First-principles data

AgZnInSe3 in Cm, (010) surface, 6.2 Å film by hybrid DFT (HSE06) => surface EA 4.00 eV
(100) Rb₃BiSe₃ surface in P2₁3, #198, top layer Se, then Rb, from the bulk band edges by hybrid DFT (HSE06) => surface EA 1.75 eV
(11-20) TiSiC₂ surface in P3m1, #156, 9.7 Å film by WC => surface EA 3.05 eV
(101) YBi(AsO₄)₂ surface in I-4m2, #119, top layer Y, then 2 O, from the bulk band edges by hybrid DFT (HSE06) => surface EA 1.32 eV
(001) C₂H₈Br₃CuNO surface in P-1, #2, top layer Br, then H and Cu, from the bulk band edges by hybrid DFT (HSE06) => surface EA 5.06 eV
(110) LiGaSiO₄ surface in Pna2₁, #33, top layer Li, then O and LiO, from the bulk band edges by DFT (r2SCAN) => surface EA 2.79 eV
(010) Zn₂InPN₄ surface in Pmn2₁, #31, top layer Zn₂N₂, then N, from the bulk band edges by hybrid DFT (HSE06) => surface EA 3.17 eV
(100) BaCuPS₄ surface in I-4, #82, 13.5 Å film by hybrid DFT (HSE06) => surface EA 2.28 eV
(001) NiSi₃P₄ surface in I-42m, #121, top layer 2 P, then 2 Si, from the bulk band edges by hybrid DFT (HSE06) => surface EA 4.47 eV
(110) zircon-type DyAsO₄ surface, 5.0 Å film by hybrid DFT (HSE06) (remark: doubtful) => surface EA 3.49 eV
Cs3NaPt2(CN)8·3H2O in C2/c, (11-1) surface, ending in N over N and C, from the bulk band edges by hybrid DFT (HSE06) => surface EA 3.11 eV
(110) Cs₂AgSbCl₆ double perovskite surface in Fm-3m, #225, top layer half a layer of Cl, then Cs₂AgSbCl₂, from the bulk band edges by r²SCAN+rVV10 => surface EA 4.15 eV